DFT results

IrCo in R-3m by HSE06 (remark: doubtful: the cells may be in different spin or electronic states, so their differences needn't come from the stated change; other calculations of this phase find no net moment) => magnetic moment 2.25 μB per formula unit
half-Heusler MnAuSb by PBEsol (remark: other calculations of this phase find no net moment) => magnetic moment 4.55 μB per formula unit